Simulation summary

| Crystal | Space group | Theory | Electron DOS mass [mₑ] | Minimum directional electron effective mass [mₑ] | Heaviest principal electron mass [mₑ] | Energy of the next band above the CBM at the same k-point, relative to the CBM [eV] | m*_DOS,h [mₑ] | Effective hole mass mh* along the direction of smallest mass [mₑ] |
|---|---|---|---|---|---|---|---|---|
| RbY2CuS4 | No. 63 | r2SCAN+rVV10 | 0.90 | 0.33 | 2.30 | 0.19 | 1.28 | 0.46 |